crystal & space group & functional & result \\
\hline
C$_6$H$_{11}$I$_3$N$_2$ & P$\bar{1}$ & r²SCAN + spin-orbit coupling & spin-orbit-induced spin splitting in the valence band 0.00 meV; linear spin-splitting coefficient for holes 0.00 eV Å; spin-orbit-induced spin splitting in the conduction band 0.00 meV; conduction-band spin-splitting coefficient α 0.00 eV Å \\
Be$_2$SrRb$_2$H$_8$ & R$\bar{3}$m & r²SCAN + spin-orbit coupling & spin-orbit-induced spin splitting in the valence band 0.00 meV; linear spin-splitting coefficient for holes 0.00 eV Å; spin-orbit-induced spin splitting in the conduction band 0.00 meV; conduction-band spin-splitting coefficient α 0.00 eV Å \\
TiNaRbS$_3$ & Cmcm & r²SCAN + spin-orbit coupling & spin-orbit-induced spin splitting in the valence band 0.00 meV; linear spin-splitting coefficient for holes 0.00 eV Å; spin-orbit-induced spin splitting in the conduction band 0.00 meV; conduction-band spin-splitting coefficient α 0.00 eV Å \\
C$_8$H$_{15}$F$_6$N$_2$P & P2$_1$/m & r²SCAN + spin-orbit coupling & spin-orbit-induced spin splitting in the valence band 0.00 meV; linear spin-splitting coefficient for holes 0.00 eV Å; spin-orbit-induced spin splitting in the conduction band 0.00 meV; conduction-band spin-splitting coefficient α 0.00 eV Å \\
InTeBr & P2$_1$/c & r²SCAN + spin-orbit coupling & spin-orbit-induced spin splitting in the valence band 0.00 meV; linear spin-splitting coefficient for holes 0.00 eV Å; spin-orbit-induced spin splitting in the conduction band 0.00 meV; conduction-band spin-splitting coefficient α 0.00 eV Å \\
C$_{28}$H$_{26}$N$_4$O$_6$ & P$\bar{1}$ & r²SCAN + spin-orbit coupling & spin-orbit-induced spin splitting in the valence band 0.00 meV; linear spin-splitting coefficient for holes 0.00 eV Å; spin-orbit-induced spin splitting in the conduction band 0.00 meV; conduction-band spin-splitting coefficient α 0.00 eV Å \\
C$_{22}$H$_8$F$_{14}$N$_2$O$_4$ & P$\bar{1}$ & r²SCAN + spin-orbit coupling & spin-orbit-induced spin splitting in the valence band 0.00 meV; linear spin-splitting coefficient for holes 0.00 eV Å; spin-orbit-induced spin splitting in the conduction band 0.00 meV; conduction-band spin-splitting coefficient α 0.00 eV Å \\
Pb$_2$KP$_5$O$_{15}$ & Pc & r²SCAN + spin-orbit coupling & spin-orbit-induced spin splitting in the valence band 0.00 meV; spin-orbit-induced spin splitting in the conduction band 13 meV; conduction-band spin-splitting coefficient α 0.14 eV Å \\
C$_{14}$H$_{34}$N$_{12}$O$_{12}$S$_4$ & P$\bar{1}$ & r²SCAN + spin-orbit coupling & spin-orbit-induced spin splitting in the valence band 0.00 meV; linear spin-splitting coefficient for holes 0.00 eV Å; spin-orbit-induced spin splitting in the conduction band 0.00 meV; conduction-band spin-splitting coefficient α 0.00 eV Å \\
CdTlLiO$_3$ & P2$_1$/m & r²SCAN + spin-orbit coupling & spin-orbit-induced spin splitting in the valence band 0.00 meV; linear spin-splitting coefficient for holes 0.00 eV Å; spin-orbit-induced spin splitting in the conduction band 0.00 meV; conduction-band spin-splitting coefficient α 0.00 eV Å \\
Ba8Ga10O5(BO3)12 & P-1 & r²SCAN + spin-orbit coupling & spin-orbit-induced spin splitting in the valence band 0.00 meV; linear spin-splitting coefficient for holes 0.00 eV Å; spin-orbit-induced spin splitting in the conduction band 0.00 meV; conduction-band spin-splitting coefficient α 0.00 eV Å \\
tetragonal FrY(BH$_{4}$)$_{4}$ & No. 88 & r²SCAN + spin-orbit coupling & spin-orbit-induced spin splitting in the valence band 0.00 meV; linear spin-splitting coefficient for holes 0.00 eV Å; spin-orbit-induced spin splitting in the conduction band 0.00 meV; conduction-band spin-splitting coefficient α 0.00 eV Å \\
C2H5N3OS & P21/c & r²SCAN + spin-orbit coupling & spin-orbit-induced spin splitting in the valence band 0.00 meV; linear spin-splitting coefficient for holes 0.00 eV Å; spin-orbit-induced spin splitting in the conduction band 0.00 meV; conduction-band spin-splitting coefficient α 0.00 eV Å \\
C$_{10}$H$_{11}$F$_4$N$_3$O$_6$ & C2 & r²SCAN + spin-orbit coupling & spin-orbit-induced spin splitting in the valence band 0.00 meV; spin-orbit-induced spin splitting in the conduction band 0.00 meV \\
C$_{10}$H$_9$BrN$_4$S & P$\bar{1}$ & r²SCAN + spin-orbit coupling & spin-orbit-induced spin splitting in the valence band 0.00 meV; linear spin-splitting coefficient for holes 0.00 eV Å; spin-orbit-induced spin splitting in the conduction band 0.00 meV; conduction-band spin-splitting coefficient α 0.00 eV Å \\
BaSrCN$_2$I$_2$ & Cm & r²SCAN + spin-orbit coupling & spin-orbit-induced spin splitting in the valence band 0.00 meV; spin-orbit-induced spin splitting in the conduction band 0.00 meV \\